Calculated properties

formula & space group & system & functional & remark & theoretical E$_{gap}$ [eV] & measured \\
\hline
Bi2 Ca1 N5 Sr1 Zr10 & Imm2, no. 44 & - & DFT (r2SCAN) & - & 0.00 & - \\
CdAt2 & I-42d & - & hybrid DFT (HSE06) & - & 2.54 & - \\
thortveitite-type Sc2Ge2O7 & C2/m & - & hybrid DFT (HSE06) & - & 6.38 & - \\
ScTe4 & P4/mcc & - & hybrid DFT (HSE06) & - & 0.00 & - \\
RbTl(CO3)2 & C2/c & - & hybrid DFT (HSE06) & - & 3.31 & - \\
BaAg(SeO3)2 & C2/c & - & hybrid DFT (HSE06) & - & 1.43 & - \\
tetraarsenic pentasulfide & P2$_{1}$, no. 4 & lattice fixed to that of P$_{4}$S$_{5}$ & DD-RSH-CAM & - & 2.57 & - \\
Ca1 Mg1 P2 Sr1 & Cmc2$_{1}$, no. 36 & - & DFT-PBEsol & - & 0.99 & - \\
Au5Sn & R32 & - & OFR2 & - & 0.00 & band gap = 0 eV (a metal, no gap) \\
C$_{14}$H$_{28}$CoN$_{2}$O$_{12}$ & P$\bar{1}$, no. 2 & - & hybrid DFT (HSE06) & - & 3.22 & - \\
As1 C2 Hf4 S1 & P$\bar{6}$m2, no. 187 & -1% [0001] uniaxial strain & DFT (r2SCAN) & - & 0.00 & - \\
Br6 K2 Mn1 & P2$_{1}$/c, no. 14 & - & hybrid DFT (HSE06) & - & 0.85 & - \\
double perovskite La$_{2}$MgGeO$_{6}$ & - & - & hybrid DFT (HSE06) & - & 5.99 & - \\
BaYbSi4N7 & P63mc & - & DFT (r2SCAN) & - & 0.42 & - \\
SiCl4 & I-43m & at 2 GPa & QSGW & - & 9.57 & - \\
Bi1 Eu1 O9 W2 & Pnma, no. 62 & geometry: r2SCAN & r2SCANh & - & 1.73 & - \\
In1 Pd1 Rh1 Zn1 & F$\bar{4}$3m, no. 216 & - & SCAN+rVV10 & - & 0.00 & - \\
KYC8O8 & P4/mcc & - & hybrid DFT (HSE06) & - & 3.71 & - \\
Cd11 Mn3 & C2/m, no. 12 & - & DFT (r2SCAN) & - & 0.00 & - \\
Ge1 In4 Se8 Sn1 & R3m, no. 160 & - & DFT (r2SCAN) & - & 0.00 & - \\
Fe1 Mn1 Ta6 & I4/mmm, no. 139 & - & DFT (r2SCAN) & - & 0.00 & - \\
Fr1 Po2 Sc1 & P6$_{3}$/mmc, no. 194 & - & hybrid DFT (HSE06) & - & 1.34 & - \\
scandia & Pna2$_{1}$, no. 33 & - & hybrid DFT (HSE06) & - & 5.99 & Sc2O3 (Ia-3): band gap = 5.7 eV \\
tetragonal samarium vanadate & I4$_{1}$/amd, no. 141 & - & GW (G₀W₀@r2SCAN) & 4f levels left out & 5.25 & - \\
CrHPO$_{3}$·2H$_{2}$O & P2$_{1}$2$_{1}$2$_{1}$, no. 19 & - & hybrid DFT (HSE06) & - & 4.51 & - \\
Co1 Cu2 O24 P6 Ti3 & P1, no. 1 & - & r2SCAN+U & - & 0.18 & - \\
ZrCrSb & Pnma & +0.8% uniaxial strain along [010] & DFT-PBEsol & - & 0.00 & - \\
CoNi2Si2 & I4/mmm & - & WC & - & 0.00 & - \\
C1 La1 Mo2 Sn2 & P4/mmm, no. 123 & - & HSE12s & - & 0.00 & - \\
Al3 C3 Ti4 Y2 & C2/c, no. 15 & - & DFT (r2SCAN) & - & 0.00 & - \\
Ba4TeSeAt2 & P2/m & - & hybrid DFT (HSE06) & - & 0.00 & - \\
Hf2 Zn3 & Cmcm, no. 63 & - & DFT (r2SCAN) & - & 0.00 & - \\